HSE06 gives Fr2KAsH2F4 (I4/mmm) a lowest zone-center optical phonon frequency (negative if imaginary) of -414.1 cm^-1. PET-MAD-S 1.6 (machine-learned potential) gives F6LiNaSn (P312, no. 149) a lowest zone-center optical phonon frequency (negative if imaginary) of 110.0 cm^-1. PBEsol gives Cu2MoTi (Imm2, no. 44) a lowest zone-center optical phonon frequency (negative if imaginary) of 80.18 cm^-1. SevenNet-0 (machine-learned potential) gives Al2Au2InP5 (C222_1, no. 20) a lowest zone-center optical phonon frequency (negative if imaginary) of 36.89 cm^-1. PBEsol gives Ti2Se3 (R-3c) (+1% biaxial strain in the (0001) plane) a lowest zone-center optical phonon frequency (negative if imaginary) of 85.48 cm^-1. r2SCAN gives AgAu2TeSe3I (Cm) (-1.5% uniaxial strain along [001]) a lowest zone-center optical phonon frequency (negative if imaginary) of 20.71 cm^-1. PBEsol predicts that GePdSi (Pmn2_1, no. 31) has a lowest zone-center optical phonon frequency (negative if imaginary) of 55.99 cm^-1. PBEsol gives BaV2PdO8 (P-3) a lowest zone-center optical phonon frequency (negative if imaginary) of 70.71 cm^-1, an average high-frequency dielectric constant of 5.705, a directionally averaged long-wavelength refractive index of 2.388 and a refractive index difference ne − no of -0.292.